Computed values

| Compound | Symmetry | Functional | Remark | Result |
|---|---|---|---|---|
| Ni (nickel) | Fm-3m | GGA-PBE | - | unit cell volume (4 atoms) 43.47 Å³; volume per atom 10.87 Å³ |
| WSSe | R3m | SevenNet-0+D3(BJ) (machine-learned potential) | - | unit cell volume (hexagonal axes, Z = 3) 166.1 Å³; volume per atom 18.45 Å³ |
| CaFeTeO6 | P-31c | r²SCAN+U | - | unit cell volume (Z = 2) 228.2 Å³ |
| Co5O8 | F-43m | r2SCAN meta-GGA | - | volume of the unit cell 503.4 Å³; number of atoms in the cell 52 |
| Ba3ThSe5S2 | Imm2 | r²SCAN+rVV10 | - | conventional cell volume 676.7 Å³; number of formula units Z 2; volume per atom 30.76 Å³ |
| CuAl7 | Cmmm | HISS | - | volume of the unit cell 248.9 Å³; number of atoms in the cell 16; volume per atom 15.56 Å³ |
| SrCaHfTiO6 | I-4 | MACE-MPA-0 (machine-learned potential) | - | unit cell volume (20 atoms) 253.9 Å³ |
| ordered Hf0.75Ti0.25Se2 | R-3m | rev-vdW-DF2 | - | volume of the unit cell (hexagonal axes, 36 atoms) 891.1 Å³; volume per atom 24.75 Å³ |
| SnZrICl5 | P1 | HSE06 hybrid DFT | doubtful: this method may have relaxed the cell to another structure than the given one | unit-cell volume 263.0 Å³; number of formula units Z 1 |
| Zr2N2Se | P63/mmc | HSE06 hybrid DFT | - | unit cell volume 151.3 Å³; number of formula units Z 2 |
| Rb2NaBiCl6 | P4/mmm | PET-MAD-S 1.6 (machine-learned potential) | - | unit cell volume (10 atoms) 321.3 Å³ |
| CaLaFeTiO6 | Pc | r²SCAN+U | - | volume of the unit cell (20 atoms) 235.2 Å³; volume per atom 11.76 Å³ |
| Cu4MnCl6F | F-43m | r²SCAN+U | - | cell volume V 1071 Å³; number of atoms in the cell 48 |
| Sc2Br2Cl | C2/m | r2SCAN meta-GGA | - | unit-cell volume (20 atoms) 562.6 Å³; volume per atom 28.13 Å³ |
| KLiHfF6 | P4/nmm | r2SCAN meta-GGA | - | unit cell volume 268.4 Å³; number of atoms in the cell 18 |
| CaMg2 | P63/mmc | PET-MAD-S 1.6 (machine-learned potential) | - | conventional cell volume (12 atoms) 344.8 Å³; volume per atom 28.73 Å³ |
| NaAuH2 | R-3m | PET-MAD-S 1.6 (machine-learned potential) | - | unit cell volume (hexagonal axes, Z = 3) 170.0 Å³ |
| InTiN2 | P4/nmm | r2SCAN meta-GGA | - | cell volume 106.4 Å³; number of atoms in the cell 8 |
| FeNiB2 | Pmc21 | SevenNet-l3i5 (machine-learned potential) | - | unit-cell volume (8 atoms) 64.88 Å³ |
| ScAs3Se2Te4 | R3m | BEEF-vdW | - | unit-cell volume (hexagonal axes) 848.6 Å³; number of atoms in the cell 30; volume per atom 28.29 Å³ |
| Pb2HfZrO6 | P4/mmm | GGA-PBEsol | - | cell volume 139.7 Å³; number of atoms in the cell 10 |
| Li3InN2 | Ibam | r2SCAN meta-GGA | - | unit cell volume 271.9 Å³; number of formula units Z 4 |
| MnNi4Ga3 | P4/mmm | r2SCAN meta-GGA | - | unit-cell volume 95.92 Å³; number of atoms in the cell 8 |
| Y10CdAg | Cmmm | GGA-PBEsol | - | cell volume V 689.0 Å³; number of atoms in the cell 24; volume per atom 28.71 Å³ |
| NaTl2AcBr6 | P21/c | r²SCAN+rVV10 | - | unit cell volume (Z = 2) 690.0 Å³ |
| BaCuMgInSe4 | I-4 | r2SCAN meta-GGA | - | unit cell volume (16 atoms) 429.8 Å³ |
| Pb2Ti4O9F2 | C2/m | PET-OMat-S (machine-learned potential) | - | volume of the conventional unit cell 438.2 Å³; number of atoms in the cell 34; volume per atom 12.89 Å³ |
| G-phase Nb6Co16Si7 | - | r2SCAN meta-GGA | - | unit cell volume (Z = 4) 1392 Å³ |
| Bi2O2(C4O4) | C2/m | r²SCAN+rVV10 | - | volume of the unit cell (Z = 2) 325.0 Å³; volume per atom 13.54 Å³ |
| MgPb3O4 | P-43m | HISS | - | cell volume V 149.7 Å³; number of atoms in the cell 8; volume per atom 18.72 Å³ |
| double perovskite Ba2MnReO6 | - | r2SCAN meta-GGA | - | conventional cell volume 544.0 Å³; number of atoms in the cell 40; volume per atom 13.60 Å³ |
| MoTe | P-1 | r²SCAN+rVV10 | - | unit cell volume 370.6 Å³; number of atoms in the cell 16 |